According to r²SCAN, tetragonal Nb5RaO8 (space group P4/m) has an optical dielectric constant (real part, 633 nm) of 10 and a dielectric loss factor ε″ at 633 nm wavelength of 13.